First-principles data

Compound & Space group & System & Functional & Surface electron affinity χ [eV] \\
\hline
LaAu3F12 & R-3c & (10-14) surface, ending in F (out of AuF2) over F, AuF (out of AuF2) and F, from the bulk band edges & HSE06 hybrid DFT & 5.2 \\
SrCa$_{4}$O$_{5}$ & C2/m & (010) facet, top layer SrCa$_{4}$O$_{5}$, then SrCa$_{4}$O$_{5}$, from the bulk band edges & HSE06 hybrid DFT & -0.3 \\
AgCdAlTe$_{3}$ & Cm & (010) facet, 11.1 Å film & HSE06 hybrid DFT & 3.4 \\
CaMnGe & P4/nmm & (001) facet, top layer Ca, then Ge, from the bulk band edges & r2SCAN meta-GGA & 2.0 \\
Cu2BeSnSe4 & I-4 & (102) surface, ending in 2 Se over Cu2BeSnSe, from the bulk band edges & r2SCAN meta-GGA & 4.9 \\
tin selenohypodiphosphate & P2$_{1}$/c & (010) facet, top layer Se, then a half layer of Se and Sn, from the bulk band edges & HSE06 hybrid DFT & 4.1 \\
Cd$_{3}$Hg$_{2}$S$_{4}$Te & Imm2 & (100) facet, 8.5 Å film & r²SCAN+D3(BJ) & 4.5 \\
Ba$_{2}$NiTeO$_{6}$ & R$\bar{3}$m & (10$\bar{1}$4) facet, top layer a half layer of Ba, then O, from the bulk band edges & r²SCAN+U & 1.4 \\